r²SCAN with HSE06 band edges predicts that a beryllium vacancy defect (VBe) in orthorhombic BeSnAsP in I2_12_12_1, orthorhombic has a (2+/1+) level relative to the valence band maximum of 0.23 eV and a (2+/1+) level's depth below the conduction band minimum of 1.14 eV.

r2SCAN meta-GGA gives a gold dopant on a silicon site (AuSi) in melt-quenched amorphous Si–N (42.9 at.% Si and 57.1 at.% N) (site average) (remark: the same calculation in HSE06 failed its lab check in oxides; a learned potential made the glass) a (0/1-) level relative to the valence band maximum of 0.47 eV, a (1-/2-) level relative to the valence band maximum of 1.65 eV, a (2-/3-) level relative to the valence band maximum of 1.98 eV and a (1-/3-) level relative to the valence band maximum of 1.81 eV.

r²SCAN with HSE06 band edges predicts that a barium dopant on a potassium site (BaK) in monoclinic potassium metaphosphate in P2_1/c, monoclinic (Wyckoff position 4e at (0.31, 0.74, 0.9)) has a (1+/1-) level relative to the valence band maximum of 5.38 eV and a (1+/1-) level's depth below the conduction band minimum of 1.66 eV.

HSE06 hybrid DFT gives a vanadium dopant on a copper site in tetragonal Cu2AlBSe4 in I-4, tetragonal (site 2a: 0 0 0) a (1+/0) level relative to the valence band maximum of 1.64 eV, a (1+/0) level's depth below the conduction band minimum of 1.00 eV, a (0/1-) level relative to the valence band maximum of 1.97 eV, a (0/1-) level's depth below the conduction band minimum of 0.66 eV, a (1-/2-) level relative to the valence band maximum of 2.44 eV and a (1-/2-) level's depth below the conduction band minimum of 0.19 eV.

HSE06 hybrid DFT predicts that P on Si's site in Cu2SiSe3 in Cc has a (1+/0) level relative to the valence band maximum of 0.24 eV, a (1+/0) level's depth below the conduction band minimum of 1.15 eV, a (0/1-) level relative to the valence band maximum of 0.65 eV and a (0/1-) level's depth below the conduction band minimum of 0.75 eV.

HSE06 hybrid DFT gives a boron dopant on a carbon site (BC) in 2H-carborundum (remark: further charges may be stable) a (0/1-) level relative to the valence band maximum of 0.62 eV and a (0/1-) level's depth below the conduction band minimum of 2.54 eV. When SiC (4H, P63mc) is measured, the defect level above the valence band is 0.3 eV (for B, acceptor). When SiC (6H, P63mc) is measured, the defect level above the valence band is 0.39 eV (for B, acceptor, Hall analysis).

HSE06 hybrid DFT gives F on O's site in Bi2O2(SeO4) in Ccce (site 8h at 0.25 0 0.01) a (1+/1-) level relative to the valence band maximum of 2.48 eV and a (1+/1-) level's depth below the conduction band minimum of 1.05 eV.

HSE06 hybrid DFT gives a bismuth vacancy defect (VBi) in orthorhombic strontium bismuth tantalum oxide in Aea2, orthorhombic (remark: By its imaginary polar vibration the perfect crystal would distort at 0 K, and these numbers are for the undistorted form) a (2+/1+) level relative to the valence band maximum of 1.00 eV, a (2+/1+) level's depth below the conduction band minimum of 2.69 eV, a (1+/3-) level relative to the valence band maximum of 1.73 eV and a (1+/3-) level's depth below the conduction band minimum of 1.97 eV.

r²SCAN with HSE06 band edges predicts that Zn on Ga's site in CuMg2GaS4 in I-42m (remark: further charges may be stable) has a (0/1-) level relative to the valence band maximum of 0.71 eV and a (0/1-) level's depth below the conduction band minimum of 2.25 eV.

HSE06 hybrid DFT gives Nd on Hg's site in HgZnTe2 in P-4m2 (remark: 4f levels left out) a (1+/0) level relative to the valence band maximum of 0.97 eV and a (1+/0) level's depth below the conduction band minimum of 0.00 eV.

DD-RSH-CAM gives an iodine dopant on a selenium site (ISe) in ullmannite-type BiIrSe (remark: further charges may be stable) a (1+/0) level relative to the valence band maximum of 1.01 eV and a (1+/0) level's depth below the conduction band minimum of 0.00 eV.

HSE06 hybrid DFT gives Ag vacancy in Ag5(PO4)Se in P4/nmm (site 2c at 0.25 0.25 0.03) a (0/1-) level relative to the valence band maximum of 0.06 eV and a (0/1-) level's depth below the conduction band minimum of 1.29 eV.

HSE06 hybrid DFT gives a lithium dopant on a mercury site (LiHg) in tetragonal ordered Hg0.25Cd0.75Te in I-42m, tetragonal a (0/1-) level relative to the valence band maximum of 0.04 eV and a (0/1-) level's depth below the conduction band minimum of 1.11 eV.

r²SCAN with HSE06 band edges gives a tin dopant on an indium site (SnIn) in monoclinic Cu2ZnIn2S5 in Cm, monoclinic (site 2a: 0.6 0 0.6) a (1+/0) level relative to the valence band maximum of 1.08 eV and a (1+/0) level's depth below the conduction band minimum of 0.07 eV.

HSE06 hybrid DFT predicts that O vacancy in Hf2ON2 in P1 (site 1a at 0.56 0.03 0.78) (remark: further charges may be stable) has a (2+/1+) level relative to the valence band maximum of 1.69 eV, a (2+/1+) level's depth below the conduction band minimum of 1.47 eV, a (1+/0) level relative to the valence band maximum of 2.14 eV and a (1+/0) level's depth below the conduction band minimum of 1.02 eV.

HSE06 hybrid DFT predicts that a fluorine dopant on a selenium site (FSe) in monoclinic YScSe3 in C2/m, monoclinic (crystallographic site 4i, (x, y, z) = (0.25, 0, 0.74)) has a (1+/0) level relative to the valence band maximum of 1.43 eV and a (1+/0) level's depth below the conduction band minimum of 0.01 eV.

r²SCAN with HSE06 band edges gives an yttrium dopant on a calcium site (YCa) in rhombohedral Ca4NiO6 in R-3c, rhombohedral (Wyckoff position 18e at (0.37, 0, 0.25)) (remark: further charges may be stable) a (1+/0) level relative to the valence band maximum of 2.12 eV and a (1+/0) level's depth below the conduction band minimum of 0.92 eV.

r²SCAN with HSE06 band edges predicts that a fluorine self-interstitial (F_{i}) in cubic scandium(III) fluoride in Pm-3m, cubic has a (1+/0) level relative to the valence band maximum of 1.09 eV, a (1+/0) level's depth below the conduction band minimum of 7.71 eV, a (0/1-) level relative to the valence band maximum of 2.44 eV and a (0/1-) level's depth below the conduction band minimum of 6.36 eV.

r²SCAN with HSE06 band edges predicts that a cadmium self-interstitial (Cd_{i}) in rhombohedral ordered Mg0.5Cd0.5O in R-3m, rhombohedral (remark: further charges may be stable) has a (2+/0) level relative to the valence band maximum of 2.81 eV and a (2+/0) level's depth below the conduction band minimum of 0.12 eV.

HSE06 hybrid DFT predicts that a zinc self-interstitial (Zn_{i}) in ecandrewsite (zinc metatitanate) (remark: further charges may be stable) has a (2+/1+) level relative to the valence band maximum of 3.85 eV, a (2+/1+) level's depth below the conduction band minimum of 1.02 eV, a (1+/0) level relative to the valence band maximum of 4.00 eV and a (1+/0) level's depth below the conduction band minimum of 0.88 eV.

DD-RSH-CAM predicts that an aluminum dopant on a zinc site (AlZn) in cubic ordered Cd0.25Zn0.75S in P-43m, cubic has a (1+/0) level relative to the valence band maximum of 3.57 eV and a (1+/0) level's depth below the conduction band minimum of 0.03 eV.

HSE06 hybrid DFT predicts that a lanthanum dopant on a calcium site (LaCa) in orthorhombic Ca3AlP3 in Pnma, orthorhombic (4c position, (x, y, z) = (0.07, 0.25, 0.1)) has a (1+/0) level relative to the valence band maximum of 1.54 eV and a (1+/0) level's depth below the conduction band minimum of 0.02 eV.

r²SCAN+rVV10 with HSE06 band edges predicts that a lithium dopant on a zinc site (LiZn) in wurtzite zinc telluride has a (0/1-) level relative to the valence band maximum of 0.09 eV and a (0/1-) level's depth below the conduction band minimum of 2.26 eV. As measured, ZnTe (F-43m) has a defect level above the valence band of 60.5 meV (for Li, acceptor).

HSE06 hybrid DFT gives Se on Zn's site in MgZn3Se4 in I-42m (site 2b at 0 0 0.5) a (2+/1+) level relative to the valence band maximum of 0.31 eV, a (2+/1+) level's depth below the conduction band minimum of 2.37 eV, a (1+/0) level relative to the valence band maximum of 0.69 eV, a (1+/0) level's depth below the conduction band minimum of 1.99 eV, a (0/1-) level relative to the valence band maximum of 1.93 eV and a (0/1-) level's depth below the conduction band minimum of 0.74 eV.

r²SCAN+rVV10 with HSE06 band edges predicts that a selenium vacancy defect (VSe) in tetragonal MgHgCd2Se4 in I-42m, tetragonal (remark: further charges may be stable) has a (2+/0) level relative to the valence band maximum of 0.82 eV and a (2+/0) level's depth below the conduction band minimum of 0.78 eV.

HSE06 hybrid DFT predicts that beryllium on the germanium site (BeGe) in chalcopyrite BeGeN2 has a (2+/1-) level relative to the valence band maximum of 0.60 eV, a (2+/1-) level's depth below the conduction band minimum of 3.86 eV, a (1-/2-) level relative to the valence band maximum of 1.44 eV and a (1-/2-) level's depth below the conduction band minimum of 3.02 eV.

r²SCAN with HSE06 band edges predicts that an indium vacancy defect (VIn) in tetragonal ordered In0.5Al0.5P in I-42d, tetragonal (remark: further charges may be stable) has a (2-/3-) level relative to the valence band maximum of 1.57 eV and a (2-/3-) level's depth below the conduction band minimum of 0.78 eV.

DD-RSH-CAM predicts that a germanium dopant on a phosphorus site (GeP) in tetragonal zinc tetraphosphide in P4_12_12, tetragonal (Wyckoff position 8b at (0.07, 0.68, 0.8)) has a (0/1-) level relative to the valence band maximum of 0.01 eV and a (0/1-) level's depth below the conduction band minimum of 1.49 eV.

r²SCAN+rVV10 with HSE06 band edges predicts that an erbium self-interstitial (Er_{i}) in hexagonal PrErH2Cl4 in P-6m2, hexagonal (remark: further charges may be stable; 4f levels left out) has a (3+/2+) level relative to the valence band maximum of 2.89 eV, a (3+/2+) level's depth below the conduction band minimum of 2.11 eV, a (2+/1+) level relative to the valence band maximum of 3.84 eV and a (2+/1+) level's depth below the conduction band minimum of 1.16 eV.

r²SCAN+rVV10 with HSE06 band edges gives S on O's site in β-PbO in Pbcm (remark: further charges may be stable) a (4+/2+) level relative to the valence band maximum of 0.45 eV, a (4+/2+) level's depth below the conduction band minimum of 2.51 eV, a (2+/0) level relative to the valence band maximum of 0.88 eV and a (2+/0) level's depth below the conduction band minimum of 2.08 eV.

r²SCAN with HSE06 band edges gives a chlorine dopant on an oxygen site (ClO) in triclinic RbH2I3O9 in P1, triclinic (site 1a: 0.0 0.58 0.06) a (1+/0) level relative to the valence band maximum of 2.55 eV, a (1+/0) level's depth below the conduction band minimum of 2.30 eV, a (0/1-) level relative to the valence band maximum of 2.72 eV and a (0/1-) level's depth below the conduction band minimum of 2.13 eV.

HSE06 hybrid DFT predicts that a silicon dopant on an antimony site (SiSb) in cubic NaBa4Sb3O12 in Im-3m, cubic (remark: further charges may be stable) has a (1+/1-) level relative to the valence band maximum of 1.09 eV and a (1+/1-) level's depth below the conduction band minimum of 2.49 eV.